Q: What does DFT-r2SCAN give for V₄AgGaC₂ (space group P6̄m2)?
A: The optical reflectivity R at 450 nm is 50 %, the optical reflectivity R at 550 nm is 51 %, the optical reflectivity R at 633 nm is 56 % and the optical reflectivity R at 650 nm is 55 %.